- CoTi in Pm-3m: WC cell volume V (2 atoms) 25.58 Å³
- Zn4Al3 in P63/m: SevenNet-l3i5 (machine-learned potential) cell volume V 225.7 Å³, number of formula units Z 2
- Ga2AlN3 in P63mc: PBE cell volume V (Z = 2) 136.6 Å³
- La2MnNi3Ge4 in P-4m2: r2SCAN cell volume V (10 atoms) 176.9 Å³
- pyroxene CaNiGe2O6: r2SCAN cell volume V (40 atoms) 469.2 Å³
- Rh3Sn in P6_3/mmc: rSCAN cell volume V (Z = 2) 120.9 Å³
- Cu4InSn2Sb in Pmm2: r2SCAN cell volume V 145.7 Å³, number of atoms in the cell 8, volume per atom 18.21 Å³
- Zr6ZnSb2 in P-62m: r2SCAN cell volume V 197.6 Å³, number of atoms in the cell 9
- La2TiZnSb2O2 in P-4m2: HSE06 cell volume V (Z = 1) 171.3 Å³
- PbPtH2F8 in C2/m: r²SCAN+rVV10 cell volume V 304.1 Å³, number of formula units Z 2
- LaB6 in Pm-3m: MS2 cell volume V 70.71 Å³, number of atoms in the cell 7
- W3Ru2Ni in P4/mmm: r2SCAN cell volume V 85.30 Å³, number of formula units Z 1, volume per atom 14.22 Å³
- Gd3LuS6 in Pmma: r²SCAN+rVV10 cell volume V 452.6 Å³, number of atoms in the cell 20
- WAs in P4/nmm: LAK cell volume V (Z = 2) 64.00 Å³
- HfCuGe in P-6m2: PBEsol (remark: doubtful: it relaxed to a cell whose proportions differ from the given one's by over 8%) cell volume V 46.65 Å³, number of formula units Z 1, volume per atom 15.55 Å³
- Rb4MgI6 in R-3c: r2SCAN cell volume V (hexagonal axes) 2970 Å³, number of formula units Z 6
- Pt2AuCuPd4 in I4/mmm: PET-OMAD-S (machine-learned potential) cell volume V 233.5 Å³, number of formula units Z 2
- Sr2CuO2I in R-3m: PBEsol cell volume V (hexagonal axes, Z = 3) 420.5 Å³
- IrCo3Ru in R3m: SevenNet-l3i5 (machine-learned potential) cell volume V (hexagonal axes) 186.2 Å³, number of formula units Z 3, volume per atom 12.41 Å³
- Co2Ir3 in C2/m: r2SCAN cell volume V 129.6 Å³, number of atoms in the cell 10, volume per atom 12.96 Å³
- NdB6 in Pm-3m: HSE06 cell volume V 69.93 Å³, number of atoms in the cell 7, volume per atom 9.990 Å³
- ordered Zr0.5Hf0.5O2 in Pc: PBEsol cell volume V (12 atoms) 138.3 Å³
- AlSb in F-43m: r2SCAN cell volume V 235.7 Å³, number of formula units Z 4
- MnFe2Ni9 in P-3m1: SevenNet-0 (machine-learned potential) cell volume V (Z = 1) 133.5 Å³, volume per atom 11.12 Å³